Computed values

* Pt2Sn [I4/mmm]: r²SCAN, harmonic lowest zone-center optical phonon frequency from r2SCAN (imaginary modes shown as negative) 100 cm⁻¹, r2SCAN maximum zone-center phonon frequency without the nonanalytic correction 202 cm⁻¹, r2SCAN frequency of the softest cell-doubling mode (imaginary shown as negative) 17 cm⁻¹, r2SCAN imaginary soft-mode frequency (most negative value, 0 if none) 0 cm⁻¹, phonon cutoff frequency from r2SCAN 221 cm⁻¹, mean phonon wavenumber at the r²SCAN level 121 cm⁻¹
* cubic C(110) contacted by Pt3Te4(0001): r²SCAN+rVV10 with HSE06 band edges (remark: this method failed a lab check: a barrier's change between two metals on one substrate) n-type Schottky barrier height 3.73 eV, p-type Schottky barrier height 1.58 eV
* MgCd7Te8 [F-43m]: HSE06+SOC σ/τ (undoped, 900 K) 0.00046 ×10¹⁸ per Ω m s
* MoOF3 [Cm], at 300 K: r²SCAN+U+rVV10 phonon thermal conductivity along the a axis 5.9 W/mK, lattice thermal conductivity along [010] 1.4 W/mK, κ_L along c 6.2 W/mK
* strontium titanate [P21/m, no. 11]: r²SCAN maximum phonon frequency 903 cm⁻¹, maximum ω_LO(Γ) 903 cm⁻¹, average phonon frequency 348 cm⁻¹, first-moment Debye temperature 668 K, largest phonon DOS gap 0 cm⁻¹, energy of zero-point lattice vibrations 64.8 meV atom⁻¹ [experiment: SrTiO3 (Pm-3m): Debye temperature = 433 K (oxygen-deficient, n-type)]
* Na4Ni(P2O7)F2 [Imma, no. 74]: r²SCAN+U shifted to the HSE06 gap refractive index along the a axis at 589 nm 1.51, n (E ∥ b, λ = 589 nm) 1.52, refractive index for 589 nm light polarised parallel to the c-axis 1.52
* In3GaN4 [Cm, no. 8], C replacing N, 2a site at x = 0.43, y = 0, z = 0.1, in equilibrium with the competing phases the host would decompose into: r²SCAN with HSE06 band edges (remark: further charges may be stable) formation energy at the VBM for charge state +1 1.98 eV, formation energy at the VBM for charge state 0 2.98 eV, formation energy at the VBM for charge state -1 4.24 eV
* GaAlS3(010) [Cc, no. 9], GaS (out of GaAlS3) termination above AlS2 (out of GaAlS3) and GaAlS3: r²SCAN outward shift δz of outer Ga atoms with respect to mid-slab -0.68 Å, outward shift δz of outer S atoms with respect to mid-slab 0.08 Å